We ran r²SCAN, intrinsic part, bands filled at 300 K on Tc5Si3 [I4/mcm, tetragonal] and found that its spin Hall conductivity in r2SCAN with the spin along its own flow is 1 ħ/e S/cm and its spin Hall conductivity in r2SCAN is -12 ħ/e S/cm. We ran r²SCAN, intrinsic part, bands filled at 300 K on ordered VW0.5Mo0.5 [F-43m, cubic] and found that its spin Hall conductivity in r2SCAN with the spin along its own flow is 0 ħ/e S/cm and its spin Hall conductivity in r2SCAN is -380 ħ/e S/cm.